Computed values

Formula	Symmetry	Method	Result
MnP-type PdGe	Pnma	GGA-PBE	unit cell volume (Z = 4) 132.4 Å³; volume per atom 16.55 Å³
hexagonal Ba₃MgH₈	P6₃mc	r²SCAN	unit cell volume 362.2 Å³; number of formula units Z 2